{"compound": "orthorhombic Ti2AgN", "space_group": "Pmmn", "method": "r²SCAN", "occupation n_3d per Ti atom": 2.7, "occupied Ti 3d band centre relative to E_F [eV]": -2.49, "occupation n_4d per Ag atom": 9.8, "occupied Ag 4d band centre relative to E_F [eV]": -5.10, "occupation n_2p per N atom": 4.1, "occupied N 2p band centre relative to E_F [eV]": -5.74}
{"compound": "rhombohedral Li2HfI6", "space_group": "R-3", "method": "r2SCAN+rVV10", "occupation n_5d per Hf atom": 2.6, "occupation n_5p per I atom": 5.4, "centre of gravity of the occupied I 5p states with respect to the top of the valence band [eV]": -1.64}
{"compound": "Cs2CuScBr6", "space_group": "Fm-3m", "method": "r2SCAN+rVV10", "occupation n_5p per Cs atom": 6.0, "centre of gravity of the occupied Cs 5p states with respect to the top of the valence band [eV]": -7.90, "occupation n_3d per Cu atom": 9.9, "centre of gravity of the occupied Cu 3d states with respect to the top of the valence band [eV]": -0.56, "occupation n_3d per Sc atom": 1.6, "occupation n_4p per Br atom": 5.6}
{"compound": "tetragonal MgCuSn2As4", "space_group": "I-4", "method": "r2SCAN+rVV10", "occupation n_3d per Cu atom": 9.7, "occupied Cu 3d band centre relative to E_F [eV]": -2.61, "occupation n_5s per Sn atom": 1.3, "occupied Sn 5s band centre relative to E_F [eV]": -7.70, "occupation n_5p per Sn atom": 2.2, "occupation n_4s per As atom": 1.7}